RuPSe [P21/c], +2.25% biaxial strain in the (001) plane, other dimensions held / LDA / calculated minimum direct energy gap 0.753 eV
orthorhombic GaAl5As6 [Pmm2, No. 25] / HSE06@PBE / calculated minimum direct energy gap 2.068 eV
monoclinic Mg2SnO4 [C2/m, No. 12] / HSE06 / calculated minimum direct energy gap 4.600 eV
thortveitite (Sc2Si2O7) [C2/m, No. 12], under 3 GPa pressure / r²SCAN0 / calculated minimum direct energy gap 7.872 eV
rhombohedral LiYSe2 [R3m, No. 160] / SG4 / calculated minimum direct energy gap 2.184 eV
perovskite SrBiO3, sheared by +1.5% between the [100] and [010] axes / B3LYP / calculated minimum direct energy gap 2.653 eV
tetragonal KRbCu2C4 [P4/mmm, No. 123] / M08-HX / calculated minimum direct energy gap 5.247 eV / median photon energy hν for optical transitions 9.056 eV
Sn2Ge2SeTe3 [Cm] / PBE0 / calculated minimum direct energy gap 1.091 eV
Nb2MoO8 [P1], +0.8% biaxial strain in the (001) plane / MN12-SX / calculated minimum direct energy gap 4.179 eV
monoclinic CsRb2NbSe3Te [Cm, No. 8], uniaxially strained by +3% along [010], zero transverse strain / HSE06 / calculated minimum direct energy gap 2.622 eV
cubic LiZrPdIn [F-43m, No. 216] / PBEsol / calculated minimum direct energy gap 1.084 eV
rhombohedral AcRhH6 [R-3m, No. 166], (0001) plane strained biaxially by -3% / WC / calculated minimum direct energy gap 2.223 eV
wurtzite InSb, sheared by +5.4% between the [1-100] and [0001] axes / M06-2X (remark: doubtful) / calculated minimum direct energy gap 2.661 eV [observed: unstrained InSb (cubic, F-43m): band gap = 0.18 eV (300 K)]
Pb3Be3S2Se4 [Cm], +1.5% uniaxial strain along [010], other dimensions held / PBEsol / calculated minimum direct energy gap 1.309 eV
orthorhombic AgInTeS [I2_12_12_1, No. 24], uniaxial strain ∥ [100]: +2% / HSE06@PBE / calculated minimum direct energy gap 1.080 eV
C20H10N2 [P-1], at 6 GPa / r²SCAN+D3(BJ) / calculated minimum direct energy gap 0.641 eV
trigonal GaAl2P2As [P3m1, No. 156], (0001) plane strained biaxially by +2.25% / LDA (VWN) / calculated minimum direct energy gap 1.065 eV
AlIn5As6 [P31m] / B1WC / calculated minimum direct energy gap 0.809 eV
cubic Mg6TiO8 [Fm-3m, No. 225] / DSH / calculated minimum direct energy gap 7.693 eV
cubic Li3AsO4 [P-43n, No. 218], (001) plane strained biaxially by +3% / HSE06 / calculated minimum direct energy gap 5.859 eV / median photon energy hν for optical transitions 12.40 eV / E_strain 7.047 meV per atom / avg. in-plane stress (+ = tension) 3.803 GPa
rock-salt GaN [Fm-3m], +1% uniaxial strain along [001] / r²SCAN0 / calculated minimum direct energy gap 5.058 eV [observed: unstrained GaN (wurtzite, P63mc): band gap = 3.4 eV (at Γ)]
Cs2KI3 [P-3m1] / HSE06 / calculated minimum direct energy gap 4.799 eV
monoclinic ordered K2Se0.5S2.5 [Cm, No. 8] / r²SCAN+D4 / calculated minimum direct energy gap 1.486 eV
orthorhombic Y2HfO5 (001) surface [Cmcm, No. 63], film 10.8 angstroms in thickness / PBEsol / calculated minimum direct energy gap 3.311 eV